As2 Mg2 P1 Sb1 Si2 (space group C2, #5) by r2SCAN → cell volume 387.6 Å³, number of formula units Z 2
Al1 Cu5 Si1 (space group Cm, #8) by r2SCAN → cell volume 166.5 Å³, number of formula units Z 2
Cs1 In1 S2 (space group R-3m, #166) by MACE-MPA-0 (machine-learned potential) → cell volume (hexagonal axes, Z = 3) 332.6 Å³, volume per atom 27.72 Å³
CH5NO2 (space group Pc, #7) by PET-MAD-S 1.6+D3(BJ) (machine-learned potential) → cell volume 152.5 Å³, number of atoms in the cell 18
Ga1 P1 by GFN1-xTB (tight binding) → cell volume (8 atoms) 180.2 Å³
B3PAs2 (space group Imm2) by rev-vdW-DF2 → cell volume 158.4 Å³, number of formula units Z 2, volume per atom 13.20 Å³
half-Heusler TiNiSn by r2SCAN → cell volume 205.9 Å³, number of formula units Z 4
SrPbFeBiO6 (space group F-43m) by PET-OMat-S (machine-learned potential) (remark: not the ground state) → cell volume (Z = 4) 559.8 Å³, volume per atom 13.99 Å³